compound	space group	theory	average ħω_LO [meV]
Ca1 N1 O1 Y1	No. 123	r2SCAN meta-GGA	68
ZrPdSn	F-43m	r2SCAN meta-GGA	27